r2SCAN+rVV10 predicts that the (110) surface of Tl2PdSe2 in Pbam (ending in Tl over Se) has an outward shift δz of outer Tl atoms with respect to mid-slab of -0.24 angstrom.
vdW-DF-cx predicts that Hf$_{3}$InN in Pm$\bar{3}$m has a lowest zone-center optical phonon frequency (negative if imaginary) of 93.35 cm-1.
r2SCAN+rVV10 gives orthorhombic Ca$_{3}$GeO(121) with a cubic RuSi(110) overlayer a work per unit area to separate the interface into two free surfaces of 2.10 J/m², a shortest nearest-neighbor distance across the interface of 2.54 angstrom and an interfacial dipole of 3.11 eV.
r2SCAN + spin-orbit coupling predicts that conduction-band electrons in Bi$_{2}$Te$_{2}$O$_{7}$ in C2/m has a thermoelectric power at 300 K and a carrier density of 1e+18 cm⁻³ of -564 uV/K, a thermoelectric power at 300 K and a carrier density of 1e+19 cm⁻³ of -370 uV/K, a thermoelectric power at 300 K and a carrier density of 1e+20 cm⁻³ of -209 uV/K and a thermoelectric power at 300 K and a carrier density of 1e+21 cm⁻³ of -93 uV/K.
GGA-PBEsol gives CdPdPtGe2 in I-4m2 a ΔH$_{f}$ of -0.23 eV atom⁻¹.
r2SCAN+rVV10 predicts that CaBi$_{4}$ in C2/c has a free-carrier plasma frequency of 3.42 eV, a root mean square (RMS) electron velocity on the Fermi surface of 5.82 ×10⁵ m/s, a product of resistivity and mean free path of 26.7 ×10⁻¹⁶ Ω m², a smallest principal plasma frequency of 3.20 eV, an ω$_{p}$,max of 3.59 eV and a ρ$_{0λ}$ along the best axis of 24.2 ×10⁻¹⁶ Ω m².
r²SCAN gives CuCoGeS$_{4}$ in Imma (at T = 600 K) a third- to second-order force ratio F$_{3}$/F$_{2}$ in percent at classical thermal displacements of 21, a percentage share of four-phonon interactions in the scattering of heat-conducting phonons of 10 and a coherences' conductivity κ$_{C}$ as a percentage of total lattice thermal conductivity of 5.
GGA-PBEsol gives Sc$_{2}$GaSb in Cmcm (under uniaxial strain of -3.6% in the [001] direction, other dimensions fixed) a calculated band gap of 0.00 eV.
r2SCAN+U predicts that terbium orthoferrite in Pnma (at T = 300 K) has a median heat-carrier MFP of 52 nm, a median group velocity of heat-carrying phonons of 2.9 km/s and a median τ of heat-carrying phonons of 16 ps.
HSE predicts that InGeSb in Cm has an electronic DOS in a window of about ±0.2 eV centered on the Fermi energy of 0.332 states/eV per atom.
r²SCAN gives Fe$_{3}$RuPt$_{12}$ in P4/mmm a D(E$_{F}$) with spin-orbit interaction of 0.77 per eV per atom and a cohesive energy per atom with spin-orbit coupling (SOC) of 5.31 eV atom⁻¹.
LDA predicts that Ta$_{2}$WSiC$_{4}$ in P3m1 has an electronic DOS in a window of about ±0.2 eV centered on the Fermi energy of 0.491 states/eV per atom.
r2SCAN + spin-orbit coupling predicts that holes in CaSnV2O8 in C2/m has a thermoelectric power at 600 K and a carrier density of 1e+18 cm⁻³ of 719 uV/K, a thermoelectric power at 600 K and a carrier density of 1e+19 cm⁻³ of 521 uV/K, a thermoelectric power at 600 K and a carrier density of 1e+20 cm⁻³ of 326 uV/K and a thermoelectric power at 600 K and a carrier density of 1e+21 cm⁻³ of 151 uV/K.
HSE06+D3(BJ) predicts that ordered BiSe$_{1.75}$S$_{0.25}$ in Cm (-0.8% [010] uniaxial strain) has a calculated minimum direct energy gap of 1.347 eV.
HSE predicts that Pt9Sn2Ge in P4/mmm has a calculated band gap of 0.00 eV.
HSE06+BSE gives Zn$_{2}$PN$_{3}$ in Cmc2$_{1}$ (under biaxial strain of +2% in the (001) plane) a n(589 nm) with excitonic effects of 2.284.
r2SCAN with HSE06 band edges predicts that Cl substituting for O in Al$_{4}$SnO$_{7}$ in Pmn2$_{1}$ (Wyckoff site 4b, x = 0.15, y = 0.2, z = 0.66) (remark: further charges may be stable) has an emission bandwidth at 300 K for hole capture by a center of charge 0 of 0.74 eV.
r2SCAN+U gives Sr2VMoO6 in I4/mmm a distance between the nearest molybdenum and oxygen atoms of 1.92 angstrom, a distance between the nearest vanadium and oxygen atoms of 1.95 angstrom and a distance between the nearest strontium and oxygen atoms of 2.78 angstrom.
r²SCAN predicts that CaNi6Al12 in R-3m has a Ni NQCC (absolute value) of 4.20 MHz and a max. NQR freq. (Ni) of 2.25 MHz.
r2SCAN with HSE06 band edges gives the Si(001)–Er$_{3}$Si$_{5}$ interface, with interfacial Ir (remark: this method failed its lab check; 4f levels left out) a barrier height Φ$_{Bn}$ of 0.18 eV and a barrier height Φ$_{Bp}$ of 0.94 eV.
r²SCAN predicts that Mg$_{2}$ZrRh$_{2}$ in Cmmm has an ε$_{2}$ at 0.5 eV excluding the intraband (Drude) term of 66, an ε$_{2}$ at 0.75 eV excluding the intraband (Drude) term of 39, an ε$_{2}$ at 1 eV excluding the intraband (Drude) term of 35, an ε$_{2}$ at 1.25 eV excluding the intraband (Drude) term of 34, an ε$_{2}$ at 1.5 eV excluding the intraband (Drude) term of 25 and an ε$_{2}$ at 2 eV excluding the intraband (Drude) term of 14.
HSE gives La on Hf's site next to Mg on Hf's site in monoclinic HfO2 in P21/c (remark: shallow levels aren't counted) a lowest stable q of -3 e.
HSE gives Rb$_{3}$LiCo$_{2}$F$_{9}$ in P$\bar{1}$ a calculated band gap of 0.32 eV.
r²SCAN predicts that a (101)-oriented surface of scheelite-type SrZnF$_{4}$ (outermost layer F, subsurface Zn) has an energy of occupied surface states above the valence band maximum of 0.77 eV and a direction-averaged surface stress (tensile positive) of 0.3 N/m.
r2SCAN with the gap of HSE06, with independent particles predicts that LaGaN$_{2}$ in P2$_{1}$/c has a maximum refractive index over all polarization directions at a wavelength of 532 nm of 2.70.
r2SCAN with HSE06 band edges gives P substituting for Cr in strontium chromate in I4$_{1}$/a (remark: further charges may be stable) a ZPL of the conduction-band-to-defect transition (initial charge state 0) of 1.90 eV, a Franck–Condon shift for electron capture at charge 0 of 1.09 eV, a mean energy of the phonons coupled to electron capture by a center of charge 0 of 65 meV, a lower limit of the Huang-Rhys parameter for electron capture at q = 0 of 16.9, a classical electron capture barrier for charge state 0 of 0.15 eV and an E$_{em}$ (radiative e⁻ capture, initial charge 0) of 0.81 eV.
HSE gives a neutral interstitial H atom in Ca$_{2}$Ir$_{4}$ZnGa$_{3}$ in P$\bar{4}$m2 (40 atoms per supercell, pure elements as reference) (remark: doubtful: it includes the strain energy of another functional's geometry) a formation energy of -0.19 eV.
LDA gives RuCo$_{3}$GeSi$_{3}$ in R3 (under biaxial strain of -2% in the (0001) plane) a net magnetic moment μ of 0.06 μB/atom.
r2SCAN+rVV10 with HSE06 band edges gives H vacancy in C18H6F6N2O4 in P21/c (site 4e at 0.23 0.73 0.07, in equilibrium with the phases into which the crystal would decompose) (remark: further charges may be stable) a formation energy with the Fermi level at midgap of 1.67 eV.
r²SCAN predicts that CrCoB$_{3}$ in Cmcm has a shortest B–B bond length of 1.72 angstrom, a distance between the nearest cobalt and boron atoms of 2.03 angstrom and a distance between the nearest chromium and boron atoms of 2.27 angstrom.
HSE06 + spin-orbit coupling predicts that positive charge carriers (holes) in ordered CdTe$_{0.75}$Se$_{0.25}$ in Pmm2 has a maximum power factor divided by relaxation time at 300 K of 5.9 ×10¹⁰ W/(m K² s), a maximum power factor divided by relaxation time at 600 K of 16 ×10¹⁰ W/(m K² s) and a maximum power factor divided by relaxation time at 900 K of 27 ×10¹⁰ W/(m K² s).
r2SCAN+U gives K$_{2}$FeF$_{5}$ in Pnma an average on-site force constant of K of 40 N/m, an average on-site force constant of Fe of 358 N/m and an average on-site force constant of F of 102 N/m.